First-principles data

## CsFrIn2S4 (space group C2)
DFT-r2SCAN results
orientationally averaged electronic relative permittivity εr,∞: 3.624
n∞ (orientational average): 1.904

## SSe5Zn6 (space group P31m)
DFT-PBEsol results
orientationally averaged electronic relative permittivity εr,∞: 7.026
n∞ (orientational average): 2.651
double refraction (ne − no): 0.025

## MgIn2Se2Te2 (space group C2)
DFT-r2SCAN results
orientationally averaged electronic relative permittivity εr,∞: 6.647
n∞ (orientational average): 2.578

## CdZrSi2O7 (space group C2)
HLE16 results
orientationally averaged electronic relative permittivity εr,∞: 3.111
n∞ (orientational average): 1.764

## GaGeNaSe4 (space group I-4)
DFT-r2SCAN results
orientationally averaged electronic relative permittivity εr,∞: 5.352
n∞ (orientational average): 2.313
double refraction (ne − no): -0.017

## AuCl2IKRb3 (space group Pm)
SOGGA results
orientationally averaged electronic relative permittivity εr,∞: 2.849
n∞ (orientational average): 1.688

## ordered Mg0.5Cd0.5F2 (space group I41md)
DFT-r2SCAN results
orientationally averaged electronic relative permittivity εr,∞: 2.203
n∞ (orientational average): 1.484
double refraction (ne − no): 0.027

## Al2Te5 (space group I4/m)
DFT-PBEsol results
orientationally averaged electronic relative permittivity εr,∞: 14.12
n∞ (orientational average): 3.757

## YIn3Cu4O8 (space group R-3m)
DFT-PBEsol results
remark: doubtful
orientationally averaged electronic relative permittivity εr,∞: 5.462
average lattice thermal conductivity at room temperature: 9.654 W m-1 K-1
κL (⊥ c, 300 K): 8.401 W m-1 K-1
c-axis phonon thermal conductivity κph at room temperature: 12.16 W m-1 K-1
lattice thermal conductivity (κxx + κyy + κzz)/3 at room temperature with one isotope per element: 9.749 W m-1 K-1
n∞ (orientational average): 2.337

## KHF2 (space group R-3m)
DFT-PBEsol results
orientationally averaged electronic relative permittivity εr,∞: 1.718
n∞ (orientational average): 1.310
double refraction (ne − no): 0.046
lab value: KHF2 (I4/mcm): refractive index = 1.352 (at 589 nm, middle principal value)

## BCuS4Zn2 (space group I-4)
DFT-PBEsol results
orientationally averaged electronic relative permittivity εr,∞: 7.246
n∞ (orientational average): 2.692

## KNaTe (space group P-62m)
DFT-PBEsol results
remark: doubtful
orientationally averaged electronic relative permittivity εr,∞: 4.821
n∞ (orientational average): 2.196

## F6HgRbSc (space group P312)
SOGGA results
orientationally averaged electronic relative permittivity εr,∞: 2.259
n∞ (orientational average): 1.503
double refraction (ne − no): -0.125

## ordered Hf0.75Ti0.25O2 (space group C2/m), -0.8% isotropic strain within the (001) plane
AK13 results
orientationally averaged electronic relative permittivity εr,∞: 4.792
n∞ (orientational average): 2.189

## ordered Ga0.2Al0.8N (space group I-4)
r²SCAN+D3(BJ) results
orientationally averaged electronic relative permittivity εr,∞: 4.466
n∞ (orientational average): 2.113
double refraction (ne − no): -0.001

## Br4CaK2 (space group C2/m)
DFT-r2SCAN results
orientationally averaged electronic relative permittivity εr,∞: 2.732
n∞ (orientational average): 1.653

## Pb3MgSnTe5 (space group R3m)
DFT-r2SCAN results
remark: doubtful
orientationally averaged electronic relative permittivity εr,∞: 20.30
n∞ (orientational average): 4.505

## Mg2Zn4Se3S2Te (space group P1)
DFT-PBEsol results
orientationally averaged electronic relative permittivity εr,∞: 6.292
n∞ (orientational average): 2.508

## Mg3Zn3S2Te3Se (space group Cm)
DFT-r2SCAN results
orientationally averaged electronic relative permittivity εr,∞: 5.601
n∞ (orientational average): 2.367

## Ca3MgSe4 (space group Imm2)
DFT-r2SCAN results
orientationally averaged electronic relative permittivity εr,∞: 4.249
n∞ (orientational average): 2.061

## Br2CsF4RbTe (space group I-4m2)
DFT-PBEsol results
orientationally averaged electronic relative permittivity εr,∞: 2.883
n∞ (orientational average): 1.698
double refraction (ne − no): 0.426

## ordered Rb0.5K0.5HCl2 (space group I422)
DFT-r2SCAN results
orientationally averaged electronic relative permittivity εr,∞: 2.425
n∞ (orientational average): 1.557
double refraction (ne − no): -0.118

## ordered CoPSe0.75S0.25 (space group R3)
PBEsol+U results
orientationally averaged electronic relative permittivity εr,∞: 19.14
n∞ (orientational average): 4.375

## CdLi2Se2SnTe2 (space group C2)
DFT-PBEsol results
remark: doubtful
orientationally averaged electronic relative permittivity εr,∞: 7.656
n∞ (orientational average): 2.767